First-principles data

[DFT (r2SCAN)] Heusler DyPd2In: unit cell volume (Z = 4) = 306.1 Å³, volume per atom = 19.13 Å³
[DFT (r2SCAN)] W3MoN4 (P3m1): unit cell volume = 94.02 Å³, number of formula units Z = 1, volume per atom = 11.75 Å³
[DFT (PBEsol)] ScZr2Al (P4/mmm): unit cell volume = 81.07 Å³, number of atoms in the cell = 4
[r2SCAN+rVV10] Rb3PdBr6 (P21/c): unit cell volume = 696.4 Å³, number of formula units Z = 2
[r2SCAN+U+rVV10] Fe8O9(OH)6 (P1): unit cell volume = 263.0 Å³, number of atoms in the cell = 29, volume per atom = 9.070 Å³
[PET-OMat-S (machine-learned potential)] InBSb2 (P-4m2): unit cell volume (Z = 2) = 211.0 Å³
[r2SCAN+rVV10] Pb2Ta2O7 (C2/c): unit cell volume (Z = 4) = 624.4 Å³
[hybrid DFT (HSE06)] SrSnF6 (P312): unit cell volume = 141.5 Å³, number of formula units Z = 1, volume per atom = 17.69 Å³
[DFT (PBE)] elpasolite Cs2LiLaCl6 (Fm-3m): unit cell volume (Z = 4) = 1276 Å³
[r2SCAN+rVV10] In2HfGeTe6 (P21/m): unit cell volume = 625.2 Å³, number of atoms in the cell = 20
[hybrid DFT (HSE06)] LiCd2InS4 (Cm): unit cell volume = 388.5 Å³, number of atoms in the cell = 16, volume per atom = 24.28 Å³
[MACE-MPA-0 (machine-learned potential)] Zr6AlC (R-3): unit cell volume (hexagonal axes, 24 atoms) = 476.8 Å³, volume per atom = 19.87 Å³
[hybrid DFT (HSE06)] Pb3Bi4O9 (R3): unit cell volume (hexagonal axes, 48 atoms) = 1020 Å³, volume per atom = 21.25 Å³
[rev-vdW-DF2] CrNbSe4 (P2/m): unit cell volume = 126.6 Å³, number of atoms in the cell = 6
[r2SCAN+rVV10] TlScSe2 (R-3m): unit cell volume (hexagonal axes, Z = 3) = 307.7 Å³, volume per atom = 25.64 Å³
[BLYP+D3(BJ)] Sr3CaSiGeO8 (C2): unit cell volume (28 atoms) = 426.2 Å³